Al5N3PAs [Imm2, #44], biaxially strained by -1% in the (010) plane
functional: r2SCAN meta-GGA
d_max from As to its first coordination shell: 2.339 angstrom